Calculated properties

r²SCAN+rVV10 gives LuRh2 (100) with a Li (100) overlayer, fit 3 a work of separation (WoS) of 2.42 J/m², a minimum atom–atom distance between film and substrate of 2.57 Å and a V_CPD of -1.41 eV.
a dielectric-dependent hybrid+SOC predicts that NaTaO3/KTaO3 on KTaO3(001) has an Ev(NaTaO3) - Ev(KTaO3) of 0.0400 eV, a theoretical Eg(NaTaO3) of 4.06 eV and a theoretical Eg(KTaO3) of 3.77 eV.
DD-RSH-CAM predicts that W on Ta's site in Bi7Ta3O18 (P1) (site 1a at 0.83 0.65 0.79) has a (+/0) thermodynamic transition level above the valence band edge of 3.04 eV, a donor ionization energy (+/0) of 1.17 eV, an acceptor ionization energy (0/-) of 4.08 eV and a (0/-) thermodynamic transition level below the conduction band edge of 0.12 eV.
PET-OMat-S (machine-learned potential) predicts that Nb3Mn2Ag (P4/mmm) has a formation energy from the elements of 0.04 eV/atom.
r²SCAN predicts that Ca6Ag5Sb (Immm) has a Ca 3d projected DOS at the Fermi level (states/eV per Ca atom) of 0.43, an Ag 4d projected DOS at the Fermi level (states/eV per Ag atom) of 0.022, a Sb 5s projected DOS at the Fermi level (states/eV per Sb atom) of 0.015 and a Sb 5p projected DOS at the Fermi level (states/eV per Sb atom) of 0.14.
r²SCAN gives Hf3Rh2CuGaAl2 (Amm2) a G of 78.0 GPa, a Young's modulus of 201 GPa, a lateral contraction ratio ν of 0.29, a density ρ of 10.4 g cm⁻³, a bulk modulus B of 161 GPa and a universal anisotropy index A^U of 0.60.
r²SCAN predicts that Ti6ZnSn (Pm-3) has a theoretical energy band gap of 0.00 eV.
r²SCAN gives Ca2PtGe2 (C2/m) (remark: metallic, and in good metals electrons carry most of the heat) a bulk-to-shear modulus ratio of 1.73, a longitudinal sound velocity vL of 4.46 km/s, a transverse sound velocity of 2.55 km/s, an average speed of sound of 2.83 km/s, a Debye temperature TD of 302 K and a lower limit of lattice thermal conductivity of 0.68 W/mK.
r²SCAN+rVV10+SOC predicts that the (100) face of AuAg2In (I-4m2) (6.3 Å thick layer) has an average DOS within approximately ±0.2 eV of the Fermi level of 0.314 states/eV per atom.
HSE predicts that PuI2 (P63mc) has a theoretical energy band gap of 0.20 eV.
HSE predicts that La3AsO3 (C2/m) has an ion-clamped dielectric constant of 6.50, a real part of the refractive index of 2.55, a birefringence magnitude of 0.404, a below-gap reflectance of 0.191 and an electronic polarizability αe of 22.8 Å³ per formula unit.
HSE gives NH4Zn4(NH3)(PO4)3 (P-1) a theoretical Eg^dir of 5.87 eV and a theoretical electronic band gap Eg with SOC included of 5.79 eV.